Within DFT (r2SCAN), cubic TaNbMoCr [F-43m] is found to have an energy above the hull (EAH) of 111 meV atom⁻¹, a cohesive energy of 5.87 eV/atom, a density of states at the Fermi energy of 0.76 per eV per atom, an unrenormalised electronic heat capacity coefficient of 7.20 mJ/(mol K²), a calculated density of 11.02 g/cm³ and a formation energy per atom including spin-orbit coupling of 0.007 eV/atom.
SrIrSb2 [Immm] was studied in r2SCAN+rVV10, where its energy above the hull (EAH) equals 53 meV atom⁻¹, its cohesive energy equals 4.49 eV/atom, its density of states at the Fermi energy equals 0.35 per eV per atom, its unrenormalised electronic heat capacity coefficient equals 3.28 mJ/(mol K²), its calculated density equals 8.81 g/cm³ and its formation energy per atom including spin-orbit coupling equals -0.695 eV/atom.
Within DFT (r2SCAN), LaPtAl3 [Pnma] is found to have an energy above the hull (EAH) of 48 meV atom⁻¹, a cohesive energy of 4.95 eV/atom, a density of states at the Fermi energy of 0.36 per eV per atom, an unrenormalised electronic heat capacity coefficient of 4.20 mJ/(mol K²), a calculated density of 6.82 g/cm³ and a formation energy per atom including spin-orbit coupling of -0.872 eV/atom.
hexagonal Sc2CSb [P6_3/mmc] was studied in DFT (r2SCAN), where its energy above the hull (EAH) equals 5 meV atom⁻¹, its cohesive energy equals 5.43 eV/atom, its density of states at the Fermi energy equals 0.27 per eV per atom, its unrenormalised electronic heat capacity coefficient equals 2.48 mJ/(mol K²), its calculated density equals 5.16 g/cm³ and its formation energy per atom including spin-orbit coupling equals -0.873 eV/atom.
orthorhombic YTi3Bi4 [Fmmm] was studied in DFT (r2SCAN), where its energy above the hull (EAH) equals 0.0 meV atom⁻¹, its cohesive energy equals 3.89 eV/atom, its density of states at the Fermi energy equals 0.37 per eV per atom, its unrenormalised electronic heat capacity coefficient equals 7.04 mJ/(mol K²), its calculated density equals 9.40 g/cm³ and its formation energy per atom including spin-orbit coupling equals -0.436 eV/atom.
tetragonal CrSiAsO [P4/nmm] was studied in DFT (r2SCAN), where its energy above the hull (EAH) equals 684 meV atom⁻¹, its cohesive energy equals 4.13 eV/atom, its density of states at the Fermi energy equals 0.13 per eV per atom, its unrenormalised electronic heat capacity coefficient equals 1.20 mJ/(mol K²) and its calculated density equals 3.97 g/cm³.
LaPd3Pt2 [P6/mmm] was studied in DFT (r2SCAN), where its energy above the hull (EAH) equals 45 meV atom⁻¹, its cohesive energy equals 5.27 eV/atom, its density of states at the Fermi energy equals 0.79 per eV per atom, its unrenormalised electronic heat capacity coefficient equals 11.10 mJ/(mol K²), its calculated density equals 12.64 g/cm³ and its formation energy per atom including spin-orbit coupling equals -0.654 eV/atom.
rhombohedral Sc2ZrC2 [R-3m] was studied in DFT (r2SCAN), where its energy above the hull (EAH) equals 8 meV atom⁻¹, its cohesive energy equals 6.54 eV/atom, its density of states at the Fermi energy equals 0.41 per eV per atom, its unrenormalised electronic heat capacity coefficient equals 4.80 mJ/(mol K²) and its calculated density equals 4.19 g/cm³.
Within DFT (r2SCAN), tetragonal Co3ZnIn2 [P4/mmm] is found to have an energy above the hull (EAH) of 190 meV atom⁻¹, a cohesive energy of 3.25 eV/atom, a density of states at the Fermi energy of 0.34 per eV per atom, an unrenormalised electronic heat capacity coefficient of 4.74 mJ/(mol K²) and a calculated density of 9.16 g/cm³.
Within DFT (r2SCAN), trigonal Mg7IrPt2 [P3m1] is found to have an energy above the hull (EAH) of 61 meV atom⁻¹, a cohesive energy of 3.57 eV/atom, a density of states at the Fermi energy of 0.32 per eV per atom, an unrenormalised electronic heat capacity coefficient of 7.4 mJ/(mol K²), a calculated density of 6.63 g/cm³ and a formation energy per atom including spin-orbit coupling of -0.496 eV/atom.
Sc3Ir2Cu [Cmmm] was studied in DFT (r2SCAN), where its energy above the hull (EAH) equals 14 meV atom⁻¹, its cohesive energy equals 5.89 eV/atom, its density of states at the Fermi energy equals 0.51 per eV per atom, its unrenormalised electronic heat capacity coefficient equals 7.20 mJ/(mol K²), its calculated density equals 9.66 g/cm³ and its formation energy per atom including spin-orbit coupling equals -0.843 eV/atom.
monoclinic Tl2U2SnSe6 [C2/m] was studied in r2SCAN+rVV10, where its energy above the hull (EAH) equals 18 meV atom⁻¹, its cohesive energy equals 4.35 eV/atom, its density of states at the Fermi energy equals 0.20 per eV per atom, its unrenormalised electronic heat capacity coefficient equals 5.3 mJ/(mol K²), its calculated density equals 7.07 g/cm³ and its formation energy per atom including spin-orbit coupling equals -1.020 eV/atom.
Within DFT (r2SCAN), orthorhombic Sc3Te [Cmcm] is found to have an energy above the hull (EAH) of 20 meV atom⁻¹, a cohesive energy of 4.27 eV/atom, a density of states at the Fermi energy of 0.73 per eV per atom, an unrenormalised electronic heat capacity coefficient of 6.88 mJ/(mol K²), a calculated density of 4.59 g/cm³ and a formation energy per atom including spin-orbit coupling of -0.672 eV/atom.
orthorhombic CaZn3Al2 [Cmcm] was studied in DFT (r2SCAN), where its energy above the hull (EAH) equals 78 meV atom⁻¹, its cohesive energy equals 2.50 eV/atom, its density of states at the Fermi energy equals 0.22 per eV per atom, its unrenormalised electronic heat capacity coefficient equals 3.06 mJ/(mol K²) and its calculated density equals 4.35 g/cm³.
Within DFT (r2SCAN), Hf2Mn [C2/m] is found to have an energy above the hull (EAH) of 86 meV atom⁻¹, a cohesive energy of 5.33 eV/atom, a density of states at the Fermi energy of 0.72 per eV per atom, an unrenormalised electronic heat capacity coefficient of 5.07 mJ/(mol K²), a calculated density of 11.54 g/cm³ and a formation energy per atom including spin-orbit coupling of -0.015 eV/atom.
tetragonal Nb2CrRh [P4/mmm] was studied in DFT (r2SCAN), where its energy above the hull (EAH) equals 122 meV atom⁻¹, its cohesive energy equals 5.60 eV/atom, its density of states at the Fermi energy equals 0.75 per eV per atom, its unrenormalised electronic heat capacity coefficient equals 7.04 mJ/(mol K²) and its calculated density equals 9.26 g/cm³.